First-principles data

Q: What does rev-vdW-DF2 give for trigonal TaWCSe2 (No. 156)?
A: The density of states within about 0.2 eV of the Fermi energy is 0.359 states/eV per atom, the polycrystalline shear modulus in the Voigt-Reuss-Hill approximation is 42.69 GPa, the Hill-averaged Young's modulus is 105.9 GPa, the elastic constant C11 is 230.0 GPa, the elastic constant C12 is 60.44 GPa and the elastic constant C13 is 21.55 GPa.

Task: estimate the LAK result for trigonal SrCaAu2Ga2 (No. 164) (uniaxial strain ∥ [1-100]: +0.75%).
Answer: density of states within about 0.2 eV of the Fermi energy 0.474 states/eV per atom

Q: What does HSE give for tetragonal TaMoRu4Pt2 (No. 139)?
A: The density of states within about 0.2 eV of the Fermi energy is 0.331 states/eV per atom, the polycrystalline shear modulus in the Voigt-Reuss-Hill approximation is 206.4 GPa, the Hill-averaged Young's modulus is 511.5 GPa, the elastic constant C11 is 608.2 GPa, the elastic constant C12 is 127.9 GPa and the elastic constant C13 is 243.8 GPa.

Q: What does r2SCAN-L give for tetragonal Ti3NbCoAl5 (No. 99)?
A: The density of states within about 0.2 eV of the Fermi energy is 0.727 states/eV per atom.